Calculated properties

With r²SCAN, we obtain for Cu₅O₁₂P₂ [P2₁/c] a 3d orbital population per Cu atom (occupied states) of 9.1, a band center ε_3d − EF of occupied Cu states of -2.95 eV, a 3p orbital population per P atom (occupied states) of 1.1, a band center ε_3p − EF of occupied P states of -5.82 eV, a 2p orbital population per O atom (occupied states) of 5.0 and a band center ε_2p − EF of occupied O states of -3.73 eV.
With r²SCAN, we obtain for LaMg2NbN4 [P3121] a theoretical bandgap of 2.8 eV.
Calculations on Al₄Ge₂La₂Rh [I4/mmm] (non-spin-polarized) with r²SCAN yield a shear elastic modulus of 58.2 GPa and a tensile modulus of 143 GPa.
Calculations on AgLa₆Pd [I4/mmm] with r²SCAN yield a La 5d partial density of states at the Fermi level per eV per La atom of 1.20, a La 4f partial density of states at the Fermi level per eV per La atom of 0.14, a Pd 4d partial density of states at the Fermi level per eV per Pd atom of 0.22 and an Ag 4d partial density of states at the Fermi level per eV per Ag atom of 0.082.
With r2SCAN+rVV10, we obtain for CuHg [Pm-3m] a mean atomic volume of 16 Å3/atom.
With HSE, we obtain for Se vacancy in Ag2ZnGeSe4 [I-4] (remark: further charges may be stable) a (2+/0) defect level above the top of the valence band of 0.38 eV and a (2+/0) defect level below the bottom of the conduction band of 0.88 eV.
Calculations on a zinc atom occupying an indium lattice site in In₂MgRh₃ [P-3m1] (substituted fraction x = 1/12) with r²SCAN yield a lattice constant a of 4.467 Å, a c lattice constant of 5.450 Å, an average nearest-neighbor distance at the 8-coordinate dopant site of 2.681 Å and a relative change in mean atomic volume of -1.101 %.
Calculations on the (100) surface of AlGeNi₄Zn₂ [P4/mmm] (non-spin-polarized) with r²SCAN yield a γ_surf of 1.4 J/m^2.
With r2SCAN shifted to the HSE06 gap, we obtain for Cu₇PS₆ [P2₁3] an absorption coefficient at 589 nm from direct transitions of 0.060 per μm and an ideal solar cell efficiency for a 0.5 μm thick absorber with direct absorption only of 11.3 %.
Calculations on CrSe₆Ti₂ [C2/m] with r2SCAN + spin-orbit coupling yield a spin magnetization μ₀M of 0.15 T.
Calculations on the (221) surface of CoReTa₂ [Fm-3m] with r²SCAN yield a γ_surf of 3.1 J/m^2.
Calculations on As₂SeTe₂ [R-3m] with optB88-vdW yield a theoretical smallest direct gap of 0.465 eV.
With r²SCAN, we obtain for Sr2NdSbO6 [P21/c] (remark: 4f moments left out) a net magnetization of 0.0 μ_B/atom.
With r²SCAN, we obtain for Ba₂N₃W [P-1] a Pugh's ratio B/G of 2.47, a longitudinal elastic wave velocity (vl) of 4.15 km/s, a vt of 2.13 km/s, an average sound velocity of 2.38 km/s, a Debye temperature of 263 K and a minimum lattice thermal conductivity of 0.64 W m⁻¹ K⁻¹.
Calculations on AgCaMgZn [F-43m] with r²SCAN yield a 4d orbital population per Ag atom (occupied states) of 9.9, a band center ε_4d − EF of occupied Ag states of -5.04 eV, a 3d orbital population per Zn atom (occupied states) of 10 and a band center ε_3d − EF of occupied Zn states of -7.35 eV.
Calculations on KLuSe₂ [P-3m1] with RS-DDH yield a theoretical smallest direct gap of 3.862 eV.
Calculations on B₆CrSc₂ [Pbam] with r²SCAN yield an average interband ε₂ between 800 and 2500 nm of 24.
Calculations on CrFeRh₂ [Pmmm] with r²SCAN yield a principal component of the electric field gradient at the chromium site of 1.16 ×10²¹ V/m², an EFG asymmetry parameter η at the Cr site of 0.89, a Cr quadrupolar coupling magnitude of 4.21 MHz, a highest NQR transition frequency for Cr of 2.37 MHz, a principal component of the electric field gradient at the iron site of -1.80 ×10²¹ V/m² and an EFG asymmetry parameter η at the Fe site of 0.07.
Calculations on ClGeH₃ [Cmc2₁] (under 3 GPa) with PET-OMat-S+D3(BJ) (machine-learned potential) yield a mean atomic volume of 13 Å3/atom.
Calculations on Ga₂MnPt₉ [P4/mmm] with r²SCAN yield a N(EF) including spin-orbit coupling of 0.80 per eV per atom.
With r2SCAN with HSE06 band edges, we obtain for an aluminum atom occupying a magnesium lattice site in MgO₈Zn₇ [P3m1] (under the most favorable growth conditions for the defect) a defect formation energy with EF halfway between the VBM and CBM of -1.10 eV.
With HSE, we obtain for AgInMgSe₃ [Cm] a theoretical smallest direct gap of 1.248 eV.
Calculations on a neutral phosphorus antisite on the arsenic site in Al₃AsInP₃ [Pmm2] (64-atom simulation cell) with r²SCAN yield an avg. 1NN radial relaxation around the defect (+ outward, − inward) of -0.059 Å and a max. displacement of host atoms of 0.060 Å.
With r²SCAN, we obtain for Ca₂PtSn [P2₁/m] an elastic stiffness C44 of 9.0 GPa, an elastic stiffness C55 of 17.1 GPa, an elastic stiffness C15 of -5.2 GPa, an elastic stiffness C25 of -11.2 GPa and an elastic stiffness C35 of -9.1 GPa.